DFT results

| Formula | Symmetry | Method | Result |
|---|---|---|---|
| tungsten mononitride | I4/mmm, #139 | rev-vdW-DF2 | conventional cell volume (Z = 4) 94.05 Å³ |
| Cs$_{3}$SbSe$_{3}$ | P2$_{1}$3, #198 | DFT (PBEsol) | volume of the unit cell 1168 Å³; number of formula units Z 4; volume per atom 41.73 Å³ |
| CoTiWO6 | P-31c | r²SCAN+U | cell volume V (18 atoms) 196.7 Å³; volume per atom 10.93 Å³ |
| Na2ZnSi3O8 | P21 | HSE06 hybrid DFT | cell volume (28 atoms) 362.3 Å³; volume per atom 12.94 Å³ |